According to r²SCAN, Fe4Rh in I4/m has a principal EFG component V_zz at the Fe site of 0.74 ×10²¹ V/m², a η of the EFG at Fe of 0.03, a principal EFG component V_zz at the Rh site of 1.28 ×10²¹ V/m² and a η of the EFG at Rh of 0.00.
At the r²SCAN level, Ti2Cr2AlC3 in P6_3/mmc shows a principal EFG component V_zz at the Ti site of 0.61 ×10²¹ V/m², a η of the EFG at Ti of 0.18, a size of the Ti NMR quadrupolar coupling C_Q of 3.65 MHz, a highest-frequency Ti NQR line of 0.780 MHz, a principal EFG component V_zz at the Cr site of -1.44 ×10²¹ V/m² and a η of the EFG at Cr of 0.35.
At the r2SCAN+rVV10 level, Ag2CuTeSe4 in I-4 shows a principal EFG component V_zz at the Cu site of -2.12 ×10²¹ V/m², a η of the EFG at Cu of 0.00, a size of the Cu NMR quadrupolar coupling C_Q of 11.3 MHz, a highest-frequency Cu NQR line of 5.65 MHz, a principal EFG component V_zz at the Te site of 2.59 ×10²¹ V/m² and a η of the EFG at Te of 0.00.
At the r²SCAN level, Ca2Pd5Zn2Sb in P4/mbm shows a principal EFG component V_zz at the Ca site of -1.42 ×10²¹ V/m², a η of the EFG at Ca of 0.09, a size of the Ca NMR quadrupolar coupling C_Q of 1.41 MHz, a highest-frequency Ca NQR line of 0.301 MHz, a principal EFG component V_zz at the Zn site of -6.50 ×10²¹ V/m² and a η of the EFG at Zn of 0.24.
At the r²SCAN level, V11Cr in Cmmm shows a principal EFG component V_zz at the Cr site of -0.23 ×10²¹ V/m², a η of the EFG at Cr of 0.99, a size of the Cr NMR quadrupolar coupling C_Q of 0.850 MHz and a highest-frequency Cr NQR line of 0.490 MHz.
At the r²SCAN level, Ni4ZnAl5 in P4/mmm shows a principal EFG component V_zz at the Zn site of -0.23 ×10²¹ V/m², a η of the EFG at Zn of 0.00, a size of the Zn NMR quadrupolar coupling C_Q of 0.669 MHz and a highest-frequency Zn NQR line of 0.201 MHz.
At the r2SCAN+rVV10 level, Ba2GaGeN in P2_1/m shows a principal EFG component V_zz at the Ga site of 15.3 ×10²¹ V/m², a η of the EFG at Ga of 0.57, a size of the Ga NMR quadrupolar coupling C_Q of 63.2 MHz, a highest-frequency Ga NQR line of 33.3 MHz, a principal EFG component V_zz at the Ge site of 4.42 ×10²¹ V/m² and a η of the EFG at Ge of 0.33.
According to r2SCAN+rVV10, Cs2CaThTe4 in P2/m has a principal EFG component V_zz at the Ca site of 0.60 ×10²¹ V/m², a η of the EFG at Ca of 0.29, a size of the Ca NMR quadrupolar coupling C_Q of 0.592 MHz, a highest-frequency Ca NQR line of 0.126 MHz, a principal EFG component V_zz at the Th site of -13.4 ×10²¹ V/m² and a η of the EFG at Th of 0.59.
According to r2SCAN+U, AcCoIrO6 in P312 has a principal EFG component V_zz at the O site of 5.67 ×10²¹ V/m², a η of the EFG at O of 0.90, a size of the O NMR quadrupolar coupling C_Q of 3.51 MHz and a highest-frequency O NQR line of 0.943 MHz.
According to r²SCAN, NaSb(SO4)2 in C2/m has a principal EFG component V_zz at the Na site of -1.10 ×10²¹ V/m², a η of the EFG at Na of 0.38, a size of the Na NMR quadrupolar coupling C_Q of 2.76 MHz, a highest-frequency Na NQR line of 1.41 MHz, a principal EFG component V_zz at the Sb site of 2.44 ×10²¹ V/m² and a η of the EFG at Sb of 0.28.
At the r2SCAN+rVV10 level, C13H18N4O3S in P-1 shows a principal EFG component V_zz at the S site of 21.3 ×10²¹ V/m², a η of the EFG at S of 0.61, a size of the S NMR quadrupolar coupling C_Q of 35.8 MHz and a highest-frequency S NQR line of 19.0 MHz.
According to r²SCAN, ScPd2InGa2 in P-3m1 has a principal EFG component V_zz at the Ga site of 11.0 ×10²¹ V/m², a η of the EFG at Ga of 0.00, a size of the Ga NMR quadrupolar coupling C_Q of 45.5 MHz and a highest-frequency Ga NQR line of 22.7 MHz.
According to r²SCAN, Hf3Zr3ZnBi2 in P-62m has a principal EFG component V_zz at the Hf site of 5.03 ×10²¹ V/m², a η of the EFG at Hf of 0.21, a size of the Hf NMR quadrupolar coupling C_Q of 410 MHz, a highest-frequency Hf NQR line of 87.4 MHz, a principal EFG component V_zz at the Zr site of -7.72 ×10²¹ V/m² and a η of the EFG at Zr of 0.56.
At the r²SCAN level, YMg11Al in C2/m shows a principal EFG component V_zz at the Y site of 2.06 ×10²¹ V/m², a η of the EFG at Y of 0.74, a principal EFG component V_zz at the Al site of -0.95 ×10²¹ V/m², a η of the EFG at Al of 0.29, a size of the Al NMR quadrupolar coupling C_Q of 3.35 MHz and a highest-frequency Al NQR line of 0.990 MHz.
At the r²SCAN level, Y5In2Si in Pbam shows a principal EFG component V_zz at the In site of 10.8 ×10²¹ V/m², a η of the EFG at In of 0.31, a size of the In NMR quadrupolar coupling C_Q of 202 MHz, a highest-frequency In NQR line of 33.4 MHz, a principal EFG component V_zz at the Si site of 4.28 ×10²¹ V/m² and a η of the EFG at Si of 0.46.
At the r2SCAN+U level, Cu2CoF6 in C2/m shows a principal EFG component V_zz at the Cu site of -22.4 ×10²¹ V/m², a η of the EFG at Cu of 0.09, a size of the Cu NMR quadrupolar coupling C_Q of 119 MHz, a highest-frequency Cu NQR line of 59.5 MHz, a principal EFG component V_zz at the Co site of 8.09 ×10²¹ V/m² and a η of the EFG at Co of 0.16.
According to r²SCAN, Au3Si in Pmmn has a principal EFG component V_zz at the Si site of 1.66 ×10²¹ V/m² and a η of the EFG at Si of 0.96.
At the r²SCAN level, CrHf3S6 in R-3 shows a principal EFG component V_zz at the Cr site of -0.41 ×10²¹ V/m², a η of the EFG at Cr of 0.00, a size of the Cr NMR quadrupolar coupling C_Q of 1.47 MHz, a highest-frequency Cr NQR line of 0.736 MHz, a principal EFG component V_zz at the S site of 2.59 ×10²¹ V/m² and a η of the EFG at S of 0.77.
At the r2SCAN+rVV10 level, Ba2SnBi4 in I4/mmm shows a principal EFG component V_zz at the Bi site of -72.5 ×10²¹ V/m², a η of the EFG at Bi of 0.71, a size of the Bi NMR quadrupolar coupling C_Q of 740 MHz and a highest-frequency Bi NQR line of 118 MHz.
At the r²SCAN level, CrAl7 in Fm-3m shows a principal EFG component V_zz at the Cr site of 0.00 ×10²¹ V/m².
At the r²SCAN level, RbMgVO4 in F-43m shows a principal EFG component V_zz at the Rb site of 0.00 ×10²¹ V/m², a principal EFG component V_zz at the Mg site of 0.00 ×10²¹ V/m², a principal EFG component V_zz at the V site of 0.00 ×10²¹ V/m², a principal EFG component V_zz at the O site of 1.90 ×10²¹ V/m², a η of the EFG at O of 0.00 and a size of the O NMR quadrupolar coupling C_Q of 1.18 MHz.
According to r²SCAN, RbIn4 in I4/mmm has a principal EFG component V_zz at the Rb site of 1.02 ×10²¹ V/m², a η of the EFG at Rb of 0.00, a size of the Rb NMR quadrupolar coupling C_Q of 3.29 MHz and a highest-frequency Rb NQR line of 1.65 MHz.
At the r²SCAN level, La2Ir4Ga3Al in P-4m2 shows a principal EFG component V_zz at the Al site of -0.30 ×10²¹ V/m² and a η of the EFG at Al of 0.00.
At the r²SCAN level, LaCoGa4 in Pmma shows a principal EFG component V_zz at the La site of 5.46 ×10²¹ V/m², a η of the EFG at La of 0.71, a size of the La NMR quadrupolar coupling C_Q of 27.2 MHz, a highest-frequency La NQR line of 5.51 MHz, a principal EFG component V_zz at the Co site of -1.60 ×10²¹ V/m² and a η of the EFG at Co of 0.12.
At the r2SCAN+rVV10 level, RbCuPu2Se4 in Cmcm shows a principal EFG component V_zz at the Rb site of -1.46 ×10²¹ V/m², a η of the EFG at Rb of 0.30, a size of the Rb NMR quadrupolar coupling C_Q of 4.70 MHz, a highest-frequency Rb NQR line of 2.39 MHz, a principal EFG component V_zz at the Cu site of -2.02 ×10²¹ V/m² and a η of the EFG at Cu of 0.97.
At the r²SCAN level, Sc2ZrGa6 in P6/mmm shows a principal EFG component V_zz at the Sc site of -1.83 ×10²¹ V/m², a η of the EFG at Sc of 0.00, a size of the Sc NMR quadrupolar coupling C_Q of 9.75 MHz, a highest-frequency Sc NQR line of 2.09 MHz, a principal EFG component V_zz at the Zr site of -4.94 ×10²¹ V/m² and a η of the EFG at Zr of 0.00.
At the r²SCAN level, langbeinite-type Cs2Mg2W3O12 shows a principal EFG component V_zz at the W site of 8.36 ×10²¹ V/m² and a η of the EFG at W of 0.76.
At the r²SCAN level, Er2Pd2In in P4/mbm shows a principal EFG component V_zz at the Pd site of 12.1 ×10²¹ V/m², a η of the EFG at Pd of 0.23, a size of the Pd NMR quadrupolar coupling C_Q of 194 MHz, a highest-frequency Pd NQR line of 57.5 MHz, a principal EFG component V_zz at the In site of 9.53 ×10²¹ V/m² and a η of the EFG at In of 0.00.
At the r2SCAN+rVV10 level, Ag2TiTe3 in P2_1/m shows a principal EFG component V_zz at the Ti site of 2.34 ×10²¹ V/m², a η of the EFG at Ti of 0.94, a size of the Ti NMR quadrupolar coupling C_Q of 14.0 MHz and a highest-frequency Ti NQR line of 2.72 MHz.
According to r²SCAN, K2Ta4O11 in R-3c has a principal EFG component V_zz at the K site of 0.64 ×10²¹ V/m², a η of the EFG at K of 0.00, a size of the K NMR quadrupolar coupling C_Q of 0.931 MHz and a highest-frequency K NQR line of 0.465 MHz.
According to r²SCAN, CaPdSi2 in Cmcm has a principal EFG component V_zz at the Ca site of 1.63 ×10²¹ V/m², a η of the EFG at Ca of 0.24, a size of the Ca NMR quadrupolar coupling C_Q of 1.60 MHz, a highest-frequency Ca NQR line of 0.342 MHz, a principal EFG component V_zz at the Pd site of -5.78 ×10²¹ V/m² and a η of the EFG at Pd of 0.30.
According to r2SCAN+rVV10, La2PTe in R-3m has a principal EFG component V_zz at the La site of 0.38 ×10²¹ V/m², a η of the EFG at La of 0.00, a size of the La NMR quadrupolar coupling C_Q of 1.91 MHz, a highest-frequency La NQR line of 0.409 MHz, a principal EFG component V_zz at the P site of 0.40 ×10²¹ V/m² and a η of the EFG at P of 0.00.